Na2W2O7 [Ima2] | r2SCAN, harmonic | edge wavenumber ratio ν_high/ν_low for the first gap in the r2SCAN lattice vibration spectrum (1 in the absence of a gap): 1.29 | E_ZPE (r2SCAN): 65.8 meV per atom | vib. entropy (298 K, r2SCAN): 246 J/(mol K); vs lab value: Na2W2O7 (Cmce): standard entropy 254.4 J/(mol K) (298 K)
Ta₆AlGe [#200] | r²SCAN | E above hull: 99 meV per atom | E_coh: 7.08 eV per atom | D(EF): 1.33 per eV per atom | γ_bare: 25.04 mJ/(mol K²) | crystal density: 14.29 g/cc | formation energy per atom including spin-orbit coupling: -0.185 eV per atom
Co₃PtNi₂ [#10] | PBEsol+DMFT | Sommerfeld coefficient: 112.56 mJ/(mol K²)
SmSnF₇ [#14] | r²SCAN | vibrational contribution to the entropy at 50 K: 19.8 J/(mol K) | vibrational contribution to the entropy at 100 K: 69.3 J/(mol K) | vibrational contribution to the entropy at 200 K: 161.1 J/(mol K) | vibrational contribution to the entropy at 298 K: 232.2 J/(mol K) | vibrational contribution to the entropy at 600 K: 374.4 J/(mol K) | vibrational contribution to the entropy at 1000 K: 486.0 J/(mol K)
Au₂GaTe₃ [#9] | r2SCAN+rVV10 | E above hull: 67 meV per atom | E_coh: 3.16 eV per atom | D(EF): 0.38 per eV per atom | γ_bare: 5.46 mJ/(mol K²) | crystal density: 7.95 g/cc | formation energy per atom including spin-orbit coupling: -0.126 eV per atom
VSi₂ [#180], same cell size and shape as HfSi₂ | PBEsol+DMFT | Sommerfeld coefficient: 8.556 mJ/(mol K²)
DyRuSi₃ [#107] | PBEsol+DMFT | Sommerfeld coefficient: 4.575 mJ/(mol K²)
CdFeSn [#129] | PBEsol+DMFT | Sommerfeld coefficient: 33.60 mJ/(mol K²)
Cr₂AlC MAX phase [#194] | r2SCAN, quasi-harmonic to first order, at constant pressure, with the electrons' part, if any | r2SCAN isobaric heat capacity at 300 K: 80.0 J/(mol K); vs lab value: heat capacity 84 J/(mol K) (ceramic, 298 K)
Ca₃In₂As₄ [#58] | r2SCAN+rVV10 | vibrational contribution to the entropy at 50 K: 37.8 J/(mol K) | vibrational contribution to the entropy at 100 K: 118.8 J/(mol K) | vibrational contribution to the entropy at 200 K: 245.7 J/(mol K) | vibrational contribution to the entropy at 298 K: 328.5 J/(mol K) | vibrational contribution to the entropy at 600 K: 481.5 J/(mol K) | vibrational contribution to the entropy at 1000 K: 595.8 J/(mol K)
Sc₃Ag₂Al₄ [#12] | r²SCAN | E above hull: 25 meV per atom | E_coh: 4.01 eV per atom | D(EF): 0.61 per eV per atom | γ_bare: 12.87 mJ/(mol K²) | crystal density: 4.53 g/cc
LaYIrO5 [P4/m] | PET-OMat, harmonic, at constant volume, on a structure that the potential relaxed and DFT didn't | harmonic vibrational heat capacity at T = 298 K using a machine-learning force field (MLFF): 164.0 J/(mol K)
Sr₅Zn₂Ga [#140] | r²SCAN | E above hull: 6 meV per atom | E_coh: 2.07 eV per atom | D(EF): 0.55 per eV per atom | γ_bare: 10.32 mJ/(mol K²) | crystal density: 3.73 g/cc
SrCo2Ga2 [P4/nmm], (100) surface, 8.3 Å film | PBEsol+DMFT | Sommerfeld coefficient: 27.435 mJ/(mol K²)
Ba₃(PSe₄)(PO₄) [#2] | r²SCAN | vibrational contribution to the entropy at 50 K: 74 J/(mol K) | vibrational contribution to the entropy at 100 K: 176 J/(mol K) | vibrational contribution to the entropy at 200 K: 321 J/(mol K) | vibrational contribution to the entropy at 298 K: 422 J/(mol K) | vibrational contribution to the entropy at 600 K: 623 J/(mol K) | vibrational contribution to the entropy at 1000 K: 781 J/(mol K)
SrAg2SnSe2S2 [C2] | r2SCAN+rVV10 | CV,m at 50 K: 92.8 J/(mol K) | CV,m at 100 K: 144.8 J/(mol K) | CV,m at 200 K: 180.0 J/(mol K) | CV,m at 298 K: 189.6 J/(mol K) | CV,m at 600 K: 196.8 J/(mol K) | CV,m at 1000 K: 198.4 J/(mol K)
Ta2NbVN4 [P4mm] | PBEsol+DMFT (remark: not the ground state) | Sommerfeld coefficient: 19.536 mJ/(mol K²)
Ru2ZnGe [P4/mmm] | r²SCAN | E above hull: 75 meV per atom | E_coh: 4.61 eV per atom | D(EF): 0.69 per eV per atom | γ_bare: 6.52 mJ/(mol K²) | crystal density: 10.55 g/cc
GaNb4Se4S4 [F-43m] | r²SCAN | E above hull: 92 meV per atom | E_coh: 4.92 eV per atom | D(EF): 0.48 per eV per atom | γ_bare: 14.7 mJ/(mol K²) | crystal density: 5.56 g/cc
a-SnO₂-Ga₂O₃-WO₃ (molar ratio 68.2:17.6:14.1) | r2SCAN+rVV10 (remark: a learned potential made the glass) | vibrational entropy at 300 K: 2.33 k_B per atom | zero-point vibrational energy (ZPVE): 70.9 meV per atom
MoP₂ [#36] | r²SCAN | E above hull: 0.0 meV per atom | E_coh: 4.69 eV per atom | D(EF): 0.17 per eV per atom | γ_bare: 1.20 mJ/(mol K²) | crystal density: 5.92 g/cc
P-Ti₃AlC, ε_biax = +1.2% in the (001) plane | PBEsol+DMFT | Sommerfeld coefficient: 8.025 mJ/(mol K²)
MgRuSb [#62] | r²SCAN | E above hull: 101 meV per atom | E_coh: 3.78 eV per atom | D(EF): 0.50 per eV per atom | γ_bare: 3.51 mJ/(mol K²) | crystal density: 7.15 g/cc | formation energy per atom including spin-orbit coupling: -0.260 eV per atom
Mg₆GaSi₂ [#71] | r²SCAN | E above hull: 133 meV per atom | E_coh: 2.55 eV per atom | D(EF): 0.33 per eV per atom | γ_bare: 6.93 mJ/(mol K²) | crystal density: 2.53 g/cc